Simulation summary

hexagonal NaZn5 (P6/mmm) / r2SCAN / cell volume: 99.78 Å³ / number of atoms in the cell: 6
monoclinic SrCaIn2Al2Te4Se4 (P2) / PBEsol / unit-cell volume: 419.5 Å³ / number of formula units Z: 1
trigonal platinum ditelluride (PtTe2) (P-3m1) / vdW-DF-cx / cell volume V: 75.54 Å³ / number of formula units Z: 1
trigonal PtNi2 (P-3m1) / SevenNet-l3i5 (machine-learned potential) / conventional cell volume: 39.01 Å³ / number of formula units Z: 1
SrCaTi2O6 (Fm-3m) / PBEsol+U / volume of the unit cell: 474.7 Å³ / number of formula units Z: 4
trigonal MgAu2ZnGa (P3m1) / r2SCAN / volume of the unit cell (Z = 1): 91.18 Å³ / volume per atom: 18.24 Å³
monoclinic Hf2ZrS2Se4 (Cm) / MACE-MPA-0+D3(BJ) (machine-learned potential) / unit cell volume (18 atoms): 418.9 Å³
rhombohedral PdPt2Te3Se3 (R3) / r2SCAN+rVV10 / conventional cell volume (hexagonal axes, 27 atoms): 604.5 Å³
cubic niobium (Nb) (Im-3m) / r2SCAN / volume of the conventional unit cell: 36.58 Å³ / number of atoms in the cell: 2 / volume per atom: 18.29 Å³
tetragonal La2Ir3AuAs4 (P-4m2) / r2SCAN / volume of the conventional unit cell: 193.8 Å³ / number of formula units Z: 1
ZrTiNbGa (Cmm2) / PET-OMAD-S (machine-learned potential) / unit cell volume (Z = 2): 140.3 Å³ / volume per atom: 17.54 Å³
orthorhombic Zr2VC3 (Immm) / r2SCAN / volume of the conventional unit cell (Z = 2): 140.4 Å³ / volume per atom: 11.70 Å³
orthorhombic AgAu3Al4O8 (Imm2) / PBEsol / volume of the unit cell (Z = 2): 353.3 Å³
tetragonal LuBiTa2O8 (I-4) / r2SCAN / cell volume (Z = 2): 302.6 Å³
tetragonal Zr5IrGa2 (I4/mmm) / SevenNet-0 (machine-learned potential) (remark: doubtful: it relaxed to a cell whose proportions differ from the given one's by over 8%) / volume of the conventional unit cell: 314.3 Å³ / number of atoms in the cell: 16
monoclinic CH4As2Te (P2_1/c) / rVV10 / volume of the conventional unit cell (Z = 4): 605.8 Å³
trigonal SrIr2O6 (P-31m) / MACE-MPA-0 (machine-learned potential) / cell volume V: 131.7 Å³ / number of formula units Z: 1
BCT-zinc oxide / PET-MAD-S 1.6 (machine-learned potential) / cell volume V (Z = 4): 98.45 Å³ / volume per atom: 12.31 Å³
cubic vacancy-ordered double perovskite rubidium hexaiodotellurate / revPBE+D3 / volume of the conventional unit cell (36 atoms): 1562 Å³ / volume per atom: 43.38 Å³
orthorhombic TiTaMnRu (Cmm2) / PET-OMat-S (machine-learned potential) / unit cell volume: 116.4 Å³ / number of formula units Z: 2
cubic Zr6Pd16Al7 (Fm-3m) / r2SCAN / volume of the unit cell (Z = 4): 1870 Å³ / volume per atom: 16.12 Å³
cubic RhSn2 (Fm-3m) / N12 / unit cell volume (Z = 4): 252.6 Å³
rhombohedral CdZn3Se3Te (R3m) / PBEsol / cell volume (hexagonal axes): 602.4 Å³ / number of atoms in the cell: 24
monoclinic KNiO2 (C2/c) / r2SCAN+U / volume of the conventional unit cell (16 atoms): 284.8 Å³
cubic Mo3W (Pm-3n) / HSE06 / cell volume: 126.0 Å³ / number of atoms in the cell: 8 / volume per atom: 15.75 Å³
orthorhombic Pt3Li3ZnSn (Pmm2) / LDA / unit-cell volume: 115.0 Å³ / number of atoms in the cell: 8
monoclinic Cu3AuAg8 (C2/m) / PBEsol / unit cell volume: 370.6 Å³ / number of formula units Z: 2
CuMg2GaTe4 (I-42m) / PBEsol / unit cell volume (Z = 2): 479.8 Å³
tetragonal CaAu2ZnAl (I-4m2) / r2SCAN / unit cell volume: 201.0 Å³ / number of atoms in the cell: 10
orthorhombic MoNiGe (Imma) / PET-OMat-S (machine-learned potential) / conventional cell volume: 159.9 Å³ / number of atoms in the cell: 12
AlP5N6 (P-6m2) / PBE+D3(BJ) / unit cell volume (12 atoms): 152.9 Å³
hexagonal close-packed zinc / vdW-DF2 (remark: it relaxed far from the starting structure) / conventional cell volume: 39.22 Å³ / number of atoms in the cell: 2